Computed values

crystal	theory	remark	result
P4/mmm TiAl(101) on Fm-3m CaSe(100), fit 2	r2SCAN+rVV10 with HSE06 band edges	this method failed a lab check: a barrier's change between two metals on one substrate	electron barrier 0.588 eV; hole barrier 2.26 eV
Ru(0001) on ZrO2(101) (tetragonal zirconia structure)	r2SCAN+rVV10 with HSE06 band edges	-	electron barrier 1.78 eV
IrO$_{2}$(110)/SrO(100) contact	r2SCAN+rVV10 with HSE06 band edges	this method failed a lab check: a barrier's change between two metals on one substrate	electron barrier 3.32 eV; hole barrier 1.45 eV
W$_{2}$B(001)/ZnSiAs$_{2}$(100) contact	r2SCAN+rVV10 with HSE06 band edges	this method failed a lab check: a barrier's change between two metals on one substrate	electron barrier 1.36 eV; hole barrier 0.34 eV
TiAl$_{3}$(101)/LaOS(110) contact	r2SCAN+rVV10 with HSE06 band edges	this method failed a lab check: a barrier's change between two metals on one substrate	electron barrier 1.21 eV; hole barrier 1.30 eV
Zr2Ag on 3C-SiC(001)	r2SCAN with HSE06 band edges	this method failed its lab check	electron barrier 0.20 eV; hole barrier 2.02 eV
Fm-3m Cu(100) on Ia-3 Dy2O3(110)	r2SCAN+rVV10 with HSE06 band edges	this method failed a lab check: a barrier's change between two metals on one substrate; 4f levels left out	electron barrier 2.04 eV; hole barrier 3.45 eV
MoP$_{2}$(010)/ScTaO$_{4}$(010) contact	r2SCAN+rVV10 with HSE06 band edges	this method failed a lab check: a barrier's change between two metals on one substrate	electron barrier 1.78 eV; hole barrier 4.01 eV
Rh$_{3}$Se$_{8}$ contact on ZnO(10-10)	r2SCAN with HSE06 band edges	this method failed its lab check	electron barrier 0.02 eV; hole barrier 2.48 eV
NiSi contact on Si(100), with segregated F	r2SCAN with HSE06 band edges	this method failed its lab check	electron barrier 0.64 eV; hole barrier 0.48 eV
Sc$_{3}$InN(100)/TlAlF$_{4}$(001) contact	r2SCAN+rVV10 with HSE06 band edges	this method failed a lab check: a barrier's change between two metals on one substrate	electron barrier 1.47 eV; hole barrier 3.80 eV
Ru(0001) on CaCO3(10−14) (calcite structure)	r2SCAN+rVV10 with HSE06 band edges	-	electron barrier 3.61 eV